Computed values

| crystal | symmetry | method | result |
|---|---|---|---|
| monoclinic KGdGeS4 | P21, no. 4 | r²SCAN+rVV10 | mean Bader basin volume V_Bader of K 21.6 Å^3; mean Bader basin volume V_Bader of Gd 16.8 Å^3; mean Bader basin volume V_Bader of Ge 12.1 Å^3; mean Bader basin volume V_Bader of S 31.3 Å^3 |
| orthorhombic Pd8In2Ge | Immm, no. 71 | DFT-r2SCAN | mean Bader basin volume V_Bader of Pd 17.0 Å^3; mean Bader basin volume V_Bader of In 14.8 Å^3; mean Bader basin volume V_Bader of Ge 12.6 Å^3 |
| orthorhombic Sr5Co2F16 | Ccce, no. 68 | r²SCAN+U | mean Bader basin volume V_Bader of Sr 16.6 Å^3; mean Bader basin volume V_Bader of Co 7.1 Å^3; mean Bader basin volume V_Bader of F 14.6 Å^3 |
| orthorhombic ScPt2Ge | Cmcm, no. 63 | DFT-r2SCAN | mean Bader basin volume V_Bader of Sc 10.3 Å^3; mean Bader basin volume V_Bader of Pt 21.3 Å^3; mean Bader basin volume V_Bader of Ge 13.7 Å^3 |
| triclinic Rh2IrZn9 | P-1, no. 2 | DFT-r2SCAN | mean Bader basin volume V_Bader of Rh 17.2 Å^3; mean Bader basin volume V_Bader of Ir 20.2 Å^3; mean Bader basin volume V_Bader of Zn 12.2 Å^3 |
| rhombohedral CdMn3I8 | R-3m, no. 166 | r²SCAN+U+rVV10 | mean Bader basin volume V_Bader of Cd 18.2 Å^3; mean Bader basin volume V_Bader of Mn 13.6 Å^3; mean Bader basin volume V_Bader of I 44.3 Å^3 |
| tetragonal TiTaAl6 | P4/mmm, no. 123 | DFT-r2SCAN | mean Bader basin volume V_Bader of Ti 12.2 Å^3; mean Bader basin volume V_Bader of Ta 23.5 Å^3; mean Bader basin volume V_Bader of Al 14.9 Å^3 |
| tetragonal RbNi(CN)2Br | I4/mmm, no. 139 | DFT-r2SCAN | mean Bader basin volume V_Bader of Rb 31.2 Å^3; mean Bader basin volume V_Bader of Ni 10.0 Å^3; mean Bader basin volume V_Bader of C 11.4 Å^3; mean Bader basin volume V_Bader of N 19.9 Å^3; mean Bader basin volume V_Bader of Br 38.8 Å^3 |
| triclinic C12H10Cu3I3N6 | P-1, no. 2 | r²SCAN+rVV10 | mean Bader basin volume V_Bader of Cu 15.7 Å^3; mean Bader basin volume V_Bader of C 9.4 Å^3; mean Bader basin volume V_Bader of N 12.9 Å^3; mean Bader basin volume V_Bader of H 6.0 Å^3; mean Bader basin volume V_Bader of I 45.4 Å^3 |
| KMnP2Se7 | P1 | r²SCAN+rVV10 | mean Bader basin volume V_Bader of K 23.0 Å^3; mean Bader basin volume V_Bader of Mn 11.5 Å^3; mean Bader basin volume V_Bader of P 14.9 Å^3; mean Bader basin volume V_Bader of Se 32.6 Å^3 |
| triclinic La13Gd3O24 | P1, no. 1 | DFT-r2SCAN | mean Bader basin volume V_Bader of La 20.0 Å^3; mean Bader basin volume V_Bader of Gd 15.9 Å^3; mean Bader basin volume V_Bader of O 17.0 Å^3 |
| Cr2TiS4 | C2/m | DFT-r2SCAN | mean Bader basin volume V_Bader of Cr 9.9 Å^3; mean Bader basin volume V_Bader of Ti 10.3 Å^3; mean Bader basin volume V_Bader of S 23.2 Å^3 |